| Formula | Space group | Functional | Remark | Lowest plasmon energy (best-conducting or mean polarization) [eV] |
|---|---|---|---|---|
| Ba5Ir6O18 | Im-3 | r²SCAN, for the best-conducting or the mean polarisation | above a zero of ε1 at 0.37 eV that is too damped to count | 19.31 |
| Sr2Rh12As7 | P-6 | r²SCAN, for the best-conducting or the mean polarisation | above a zero of ε1 at 0.60 eV that is too damped to count | 17.70 |
| ScHf4N4 | I4/m | r²SCAN, for the best-conducting or the mean polarisation | above a zero of ε1 at 1.64 eV that is too damped to count | 18.89 |